PtNi3Si4 (Pm) / GGA-PBE / unit cell volume: 104.3 Å³ / number of atoms in the cell: 8
CaBeC (P21/c) / r²SCAN+rVV10 / conventional cell volume: 152.4 Å³ / number of formula units Z: 4
Na5Ge2 (R-3m) / HSE / unit cell volume (hexagonal axes): 499.6 Å³ / number of formula units Z: 3
Ge3Se4 (C2/m) / r²SCAN / cell volume (Z = 2): 322.1 Å³